DFT results

CuPtIrS4 (space group Imma); HSE06 hybrid DFT; calculated band-gap energy: 0.9 eV
Mg2In2Se5 (space group P-3m1), interstitial Se; HSE06 hybrid DFT; charge-state transition level (2+/0) referenced to the VBM: 0.47 eV; charge-state transition level (2+/0) under the CBM: 0.98 eV
Gd$_4$Si$_3$S$_{12}$ (space group #161), T = 300 K; r2SCAN meta-GGA; frequency below which phonons contribute 50% of κ$_L$: 38 1/cm; frequency below which phonons contribute 90% of κ$_L$: 118 1/cm
NpTaO$_4$ (space group #13); r2SCAN meta-GGA; magnetization M: 0.0 Bohr magnetons per atom
NbO$_2$F (space group #46), n-type carriers; HSE06 + spin-orbit coupling; Seebeck coefficient S at T = 300 K and doping concentration 1e+18 cm⁻³: -596 uV/K; Seebeck coefficient S at T = 300 K and doping concentration 1e+19 cm⁻³: -398 uV/K; Seebeck coefficient S at T = 300 K and doping concentration 1e+20 cm⁻³: -202 uV/K; Seebeck coefficient S at T = 300 K and doping concentration 1e+21 cm⁻³: -41 uV/K
Al$_2$WO$_6$ (space group #136), neutral aluminum vacancy (V$_{\mathrm{Al}}$), μ_Al at the Al-rich limit; r2SCAN meta-GGA; formation energy without structural relaxation: 14.45 eV
SrCu2(TeO3)2Cl2 (space group P21); r²SCAN+U; magnetic Curie temperature: 15 K; T$_{MF}$: 45 K; Curie-Weiss temperature θ$_{CW}$: -50 K; bandwidth of the spin-wave dispersion: 22 meV
MoRe$_2$N (space group #187); r2SCAN meta-GGA; ρ: 16.07 g cm⁻³; energy relative to competing phases: 71 meV atom⁻¹; atomization energy per atom: 6.58 eV atom⁻¹; DOS at E$_F$: 0.43 per eV per atom
Ba$_2$LuTaO$_6$ (space group #225); mBJ (remark: doubtful: the cell's symmetry or starting geometry may have kept it from a lower structure); calculated band-gap energy: 4.7 eV
Co$_2$Mn$_{0.75}$V$_{0.25}$Al (space group #225), disordered solid solution; r2SCAN meta-GGA; volume: 11 Å3/atom
CaIn$_2$P$_2$ (space group #194); r²SCAN + spin-orbit coupling (remark: The undoped crystal's own electrons and holes change the coefficient by 10 μV/K or more up to 10¹⁸ per cm³ at 900 K, and the second set's often at heavier doping and lower temperature too. Those values hang on the gap, and on giving electrons and holes the same relaxation time. r2SCAN usually makes a gap too narrow); relaxation-time-normalized electrical conductivity of the undoped crystal at 600 K: 0.0015 ×10¹⁸ per Ω m s; relaxation-time-normalized electrical conductivity of the undoped crystal at 900 K: 0.041 ×10¹⁸ per Ω m s
triclinic B6 Mn1 O18 Sr6 Y1 (space group P-1), neutral strontium vacancy (V$_{Sr}$), site 2i at 0.27 0.65 0.16, Sr-rich; r²SCAN+U; ΔM$_{net}$: -2 Bohr magnetons
Cs$_3$NpO$_4$(OH)$_2$·3H$_2$O (space group #15); r²SCAN shifted to the HSE06 gap; static index of refraction (electronic only): 1.68; high-frequency dielectric constant: 2.81; n(589 nm): 1.70; Δn(λ → ∞): 0.128; birefringence value (Δn) at λ = 589 nm: 0.138; Abbe number (ν$_d$): 40
HfZr3O8 (space group C222), on the lattice of HfTi3O8; WC; orientationally averaged effective hole mass (harmonic average): 0.951 m_e
TlThF$_5$ (space group #14); r²SCAN shifted to the HSE06 gap; static index of refraction (electronic only): 1.72; high-frequency dielectric constant: 2.95; n(589 nm): 1.74; Δn(λ → ∞): 0.014; birefringence value (Δn) at λ = 589 nm: 0.019; Abbe number (ν$_d$): 43
Y$_3$Ni$_8$Ga (space group #160); r2SCAN meta-GGA; density of states at the Fermi level: 0.77 per eV per atom
Sn5Sb4Te (space group Immm), 119Sn Mössbauer spectrum; r²SCAN+rVV10; average Mössbauer isomer shift (IS) referenced to CaSnO$_3$ or SnO$_2$: 2.65 mm/s
In$_2$Al$_2$NAs$_3$ (space group #8); r2SCAN meta-GGA; enthalpy of formation: -0.4 eV atom⁻¹
HgMoF6 (space group R-3); DFT (PBEsol); ρ: 4.318 g cm⁻³; average distance from each atom to its closest neighbor: 2.022 Å; a: 5.720 Å; cell length c: 16.72 Å; avg. NN distance at the Hg site (6 neighbors): 3.316 Å
ThNI (space group #129); HSE06 hybrid DFT; calculated band-gap energy: 3.7 eV
AgSnO(AsO4) (space group C2/c), Mn on Sn's site; r²SCAN with HSE06 band edges (remark: further charges may be stable); number of unpaired spins in charge state 0: 3; number of unpaired spins in charge state -1: 4
HgAlSeI (space group #156); DFT (PBEsol) (remark: doubtful: it relaxed to a cell whose proportions differ from the given one's by over 8%; without LO-TO splitting); highest optical phonon frequency at Γ: 430 1/cm
LiVCoAl (space group #216), +2.4% biaxial strain parallel to (001); PBEsol+DMFT; largest long-lived d-shell local moment in the paramagnetic state: 0.078 Bohr magnetons; max. d-shell μ$_{inst}$: 1.955 Bohr magnetons
Mn$_2$CoPd (space group #123); r2SCAN meta-GGA; mean imaginary dielectric constant ε₂ due to interband transitions at wavelengths of 800 to 2500 nm: 23